Computed values

monoclinic SrBiO<sub>3</sub>, +3% (010) biaxial strain by DFT (PBEsol) → electron band mass 0.39 m_0
Ti<sub>5</sub>Mo (P-1) by HSE06 hybrid DFT → lowest zone-center optical phonon frequency (negative if imaginary) 111.4 cm^-1
Pd6Cu5S (Immm) by r2SCAN meta-GGA → resistivity × MFP, worst axis 22.8 ×10⁻¹⁶ Ω m²
Mn<sub>3</sub>C<sub>2</sub> (Pnma) by r2SCAN meta-GGA → mean Mn Bader volume 8.7 Å3, mean C Bader volume 9.8 Å3